DFT results

| formula | space group | functional | remark | result |
|---|---|---|---|---|
| BaMg2O3 | C2/m, monoclinic | r²SCAN | - | calculated density 4.10 g/cc; decomposition energy (negative if stable) 210 meV atom⁻¹; E_coh 5.02 eV per atom |
| amorphous Zr50Ta19Ti17Al14 oxide | - | r2SCAN+rVV10 | a learned potential made the glass | mass density (ρ) 5.57 g/cc |
| boron bismuthide (BBi) | P-1, triclinic | r2SCAN+rVV10 | - | calculated density 8.35 g/cc; decomposition energy (negative if stable) 56 meV atom⁻¹; E_coh 4.37 eV per atom; DOS at E_F 0.15 per eV per atom |
| MgTa2N4 | I-42d, tetragonal | r²SCAN | - | calculated density 8.60 g/cc; decomposition energy (negative if stable) 28 meV atom⁻¹; E_coh 6.52 eV per atom |
| Ta3NiPt | Fmm2, orthorhombic | r²SCAN | - | calculated density 16.53 g/cc; average distance from each atom to its closest neighbor 2.695 Å; average distance from Ni to its 9 nearest neighbors 2.701 Å; average distance from Pt to its 9 nearest neighbors 2.720 Å |
| Mg4SnSiO8 | P3m1 | HSE06 | - | calculated density 3.914 g/cc; average distance from each atom to its closest neighbor 1.854 Å; a 6.031 Å; lattice parameter c 5.009 Å; average Mg-site bond length (first coordination sphere) 2.105 Å |
| BaMg2Ga3 | Cmcm, orthorhombic | r²SCAN | - | calculated density 4.48 g/cc |
| a-Co0.71Zr0.17Fe0.12 | - | r²SCAN | a learned potential made the glass | mass density (ρ) 8.243 g/cc; mean coordination number (MCN) 12.5; average bond length 2.634 Å; energy of formation ΔE_f -0.0214 eV per atom |
| ZnIn2SnSb4 | I-42m, tetragonal | r2SCAN+rVV10 | - | calculated density 5.69 g/cc; decomposition energy (negative if stable) 5 meV atom⁻¹; E_coh 2.84 eV per atom |
| Sr5Cr2N6 | C2/c, monoclinic | r²SCAN | - | calculated density 4.70 g/cc; decomposition energy (negative if stable) 67 meV atom⁻¹; E_coh 4.40 eV per atom |
| La2AlCr2N5 | P-1 | r²SCAN | - | calculated density 5.98 g/cc; decomposition energy (negative if stable) 134 meV atom⁻¹; E_coh 5.40 eV per atom; DOS at E_F 0.23 per eV per atom |
| RhPt4 | I4/m | r²SCAN | - | calculated density 19.48 g/cc; decomposition energy (negative if stable) 0 meV atom⁻¹; E_coh 5.65 eV per atom; DOS at E_F 1.26 per eV per atom |